DFT results

With r²SCAN+rVV10, we obtain for Sr₅Si₂As₆ (space group Pbam, no. 55) a unit cell volume of 695.5 Å³ and a number of atoms in the cell of 26.

Calculations on BaYSe2F (space group P4/mmm) with CAM-B3LYP yield a unit cell volume (Z = 1) of 137.0 Å³.

With r2SCAN, we obtain for Zn₄CdS₅ (space group I4̄m2, no. 119) a unit cell volume of 412.6 Å³, a number of formula units Z of 2 and a volume per atom of 20.63 Å³.

With PBE+rVV10L, we obtain for Hf₂N₂O (space group Cmc2₁, no. 36) a unit cell volume (Z = 4) of 402.3 Å³.

Calculations on TiWAl₆ (space group C2/m, no. 12) with MACE-MPA-0 (machine-learned potential) yield a unit cell volume (Z = 2) of 238.3 Å³ and a volume per atom of 14.89 Å³.

Calculations on Ti₅S₄ (space group I4/m, no. 87) with SOGGA yield a unit cell volume of 282.4 Å³, a number of formula units Z of 2 and a volume per atom of 15.69 Å³.

With PBE0, we obtain for CoZr15O32 (space group P1) a unit cell volume of 534.2 Å³ and a number of atoms in the cell of 48.

Calculations on Mo₂RhPt (space group Pmmm, no. 47) with LDA yield a unit cell volume (4 atoms) of 57.19 Å³.

With r2SCAN, we obtain for Li₂Ba₅W₃O₁₅ (space group P6₃mc, no. 186) a unit cell volume of 685.0 Å³ and a number of atoms in the cell of 50.

Calculations on Cd₅HgTe₆ (space group P3m1, no. 156) with PET-OMat-S (machine-learned potential) yield a unit cell volume (12 atoms) of 437.7 Å³ and a volume per atom of 36.47 Å³.

With PET-OMAD-S (machine-learned potential), we obtain for Sn₄S₅ (space group I4/m, no. 87) a unit cell volume of 426.0 Å³, a number of formula units Z of 2 and a volume per atom of 23.67 Å³.

With PET-OMat-S (machine-learned potential), we obtain for Sn5Pb3S2Se2Te4 (space group I4mm) a unit cell volume of 988.7 Å³ and a number of atoms in the cell of 32.

Calculations on Y₂SnSe (space group R3̄m, no. 166) with PET-OMat-S (machine-learned potential) yield a unit cell volume (hexagonal axes, Z = 3) of 327.9 Å³.

Calculations on NaSrTa₂O₆ (space group Cmmm, no. 65) with r²SCAN+rVV10 yield a unit cell volume of 250.0 Å³ and a number of formula units Z of 2.

With r²SCAN+rVV10, we obtain for Au₅S₂Br (space group Cmme, no. 67) a unit cell volume (Z = 4) of 778.9 Å³.

With SevenNet-l3i5+D3(BJ) (machine-learned potential), we obtain for cubic antiperovskite Ca₃GeO a unit cell volume (Z = 1) of 103.0 Å³.

Calculations on MgSiB₄ (space group Cmmm, no. 65) with r2SCAN yield a unit cell volume (Z = 8) of 427.9 Å³ and a volume per atom of 8.915 Å³.

Calculations on CSi₃ (space group P3, no. 143) with PBE yield a unit cell volume of 178.8 Å³, a number of formula units Z of 3 and a volume per atom of 14.90 Å³.

Calculations on YbPO4 (space group I41/amd) with r²SCAN+D4 yield a unit cell volume (24 atoms) of 275.8 Å³ and a volume per atom of 11.49 Å³.

With r²SCAN+rVV10, we obtain for Mg2PdAg (space group Fm-3m) a unit cell volume (Z = 4) of 265.5 Å³.

With PET-OMat-S (machine-learned potential), we obtain for body-centered cubic Au a unit cell volume of 36.01 Å³ and a number of atoms in the cell of 2.

Calculations on ZrN (space group P6₃/mmc, no. 194) with LAK yield a unit cell volume of 49.62 Å³ and a number of atoms in the cell of 4.

With PBEsol, we obtain for Si₃CSe₈ (space group C2, no. 5) a unit cell volume (Z = 2) of 689.7 Å³ and a volume per atom of 28.74 Å³.

Calculations on Cd3Zn2S5 (space group R3m) with LDA yield a unit cell volume (hexagonal axes) of 660.1 Å³, a number of formula units Z of 3 and a volume per atom of 22.00 Å³.

Calculations on HfTaN2 (space group P-6m2) with r2SCAN yield a unit cell volume of 44.11 Å³, a number of formula units Z of 1 and a volume per atom of 11.03 Å³.

Calculations on BaHfAl4 (space group F-43m) with MACE-MPA-0 (machine-learned potential) yield a unit cell volume of 497.6 Å³, a number of formula units Z of 4 and a volume per atom of 20.73 Å³.

With PBE, we obtain for MnSnBi (space group Fmmm, no. 69) a unit cell volume of 544.1 Å³ and a number of formula units Z of 8.

Calculations on EuPdRuAs2 (space group P4/nmm) with MACE-MPA-0 (machine-learned potential) yield a unit cell volume (Z = 2) of 193.3 Å³ and a volume per atom of 19.33 Å³.

Calculations on SrBeI₄ (space group I4₁/a, no. 88) with r²SCAN+rVV10 yield a unit cell volume (24 atoms) of 849.8 Å³.

Calculations on GdYCu₄ (space group Imm2, no. 44) with r2SCAN yield a unit cell volume (12 atoms) of 213.5 Å³.

Calculations on Co₄Sb₃AsS₄ (space group P1, no. 1) with r²SCAN+rVV10 yield a unit cell volume of 190.5 Å³ and a number of formula units Z of 1.

With r2SCAN, we obtain for Cs₂Cu₂HfSe₄ (space group P1, no. 1) a unit cell volume (18 atoms) of 543.1 Å³.